r²SCAN+U gives Mn₄SnO₈ (C2/m) a Vzz at the Sn nucleus of 9.87 ×10²¹ V/m² and a quadrupole asymmetry parameter for tin of 0.70.
r²SCAN gives AgBi₃O₆ (P2/m) a me* (DOS) of 2.3 m0, an effective conduction band density of states (300 K) of 8.6e+19 cm^-3, a spacing of the two lowest CBs of 2.78 eV, a hole mass of 3.2 m0, a density-of-states mass md* for holes of 6.0 m0 and an effective density of states at the valence band edge at 300 K of 3.7e+20 cm^-3.
r²SCAN+rVV10 gives La₂InGaSe₅ (Cmc2₁) an effective mass of electrons of 0.36 m0.
r²SCAN predicts that Li6MgNi7O16 (P-1) has an incompressibility of 116 GPa.